1. Cu$_{2}$S$_{2}$Se$_{2}$SiZn (Fmm2, No. 42), -3% biaxial strain in the (001) plane, other dimensions held: HSE06 calculated E$_{g}$^dir 2.265 eV, average in-plane stress (σ$_{xx}$ + σ$_{yy}$)/2 (tensile > 0) -5.609 GPa
2. MgTiNiCu (F-43m): MACE-MPA-0 (machine-learned potential) lowest q = 0 optical phonon frequency ν$_{opt}$ (minus sign if imaginary) 101.6 1/cm
3. L12 zirconium trialuminide (Pm$\bar{3}$m, No. 221), neutral Zr-site vacancy, 32-atom cell, Al-rich: MS2 (remark: doubtful: it includes the strain energy of another functional's geometry) ΔE$_{f}$ -0.25 eV
4. HfI$_{2}$ (P6$_{3}$/mmc, No. 194), temperature: 600, bands: hse06, carriers: holes, doping: 19: AMSET without the carriers' screening of phonons (r2SCAN's bands fitted to HSE06's, with spin-orbit coupling) fraction of hole scattering due to polar phonons in the pure crystal at 600 K 67 %, polar optical phonon scattering rate of holes in the pure crystal at 600 K 1.7 per ps, thermoelectric power from AMSET for 10¹⁹ holes/cm³ at 600 K 364 μV K⁻¹
5. Ga$_{3}$In$_{8}$Sn$_{4}$ (P$\bar{4}$m2, No. 115): r²SCAN density of states at the Fermi level 0.42 per eV per atom
6. Li$_{4}$PbO$_{4}$ (lithium orthoplumbate) (Cmcm, No. 63), (112) facet, Li-terminated, with 2 O beneath, from the bulk band edges: HSE06 surface electron affinity (EA) 3.94 eV
7. kesterite-type Cu$_{2}$GeTe$_{4}$Zn, Cu-site vacancy, site 2a at 0 0 0, in the growth that favours it most: r2SCAN+rVV10 with HSE06 band edges ΔE$_{f}$(q = 0) with the Fermi energy at the VBM 0.28 eV, ΔE$_{f}$(q = -1) with the Fermi energy at the VBM 0.30 eV
8. Mg2CdO3 (Cmc21): HSE06 magnetic moment 0.00 μ_B/atom
9. HfTe (R$\bar{3}$m, No. 166): r2SCAN+rVV10 calculated VBM–CBM gap 0.00 eV
10. Cs$_{2}$F$_{4}$O$_{2}$Ru (C2/m, No. 12): r²SCAN number of 5p electrons per cesium atom in filled states 5.9, DOS-weighted average of E − E$_{VBM}$ over occupied Cs 5p states -6.23 eV, number of 4d electrons per ruthenium atom in filled states 5.4, DOS-weighted average of E − E$_{VBM}$ over occupied Ru 4d states -4.36 eV, number of 2p electrons per oxygen atom in filled states 4.5, DOS-weighted average of E − E$_{VBM}$ over occupied O 2p states -2.89 eV
11. Fe3Co4Rh (P4/mmm): r2SCAN + spin-orbit coupling Co orbital magnetic moment (spin quantization axis along c) 0.058 Bohr magnetons, m$_{orb}$(Co) for M ∥ a 0.061 Bohr magnetons
12. trigonal SrMg$_{2}$As$_{2}$ (0001) grown on cubic MnS (100): r2SCAN+rVV10 with HSE06 band edges barrier height for holes going from SrMg$_{2}$As$_{2}$ to MnS 0.797 eV, barrier height for electrons going from MnS to SrMg$_{2}$As$_{2}$ -0.165 eV